* Al1 Mg1 N3 Si1 (space group P2_1, #4): DFT (PBEsol) unit cell volume (Z = 2) 127.1 Å³
* Mo1 N4 Y2 (space group Pnma, #62): DFT (r2SCAN) cell volume V 429.0 Å³, number of formula units Z 4
* In1 N6 Ta3 (space group Ia-3, #206): DFT (r2SCAN) conventional cell volume 965.6 Å³, number of atoms in the cell 80, volume per atom 12.07 Å³
* Al1 Mo1 Pt1 Ti1 (space group Pmmm, #47): DFT (r2SCAN) conventional cell volume (Z = 1) 59.85 Å³
* La1 Na1 O6 Zr2 (space group Imm2, #44): DFT (r2SCAN) unit cell volume 270.4 Å³, number of formula units Z 2
* Ru3 Sc2 Ta1 (space group P4/mmm, #123): DFT (PBEsol) cell volume V (6 atoms) 94.62 Å³
* β-CrPO4: r²SCAN+U volume of the unit cell (Z = 4) 247.7 Å³
* NaClF2 (space group R-3m): DFT (PBEsol) volume of the unit cell (hexagonal axes, Z = 3) 189.3 Å³, volume per atom 15.78 Å³
* Se1 Te1 Zn2 (space group R3m, #160): DFT (PBE) cell volume (hexagonal axes) 318.9 Å³, number of atoms in the cell 12
* O6 Sr2 Ti1 Zr1 (space group P4/mmm, #123): rigid-ion Morse (force field) unit cell volume 132.1 Å³, number of formula units Z 1, volume per atom 13.21 Å³
* Au1 W2 (space group Cmme, #67): DFT (r2SCAN) unit-cell volume (Z = 4) 196.4 Å³, volume per atom 16.37 Å³
* Mg1 N1 O1 Sc1 (space group P4/mmm, #123): HISS volume of the conventional unit cell 41.75 Å³, number of atoms in the cell 4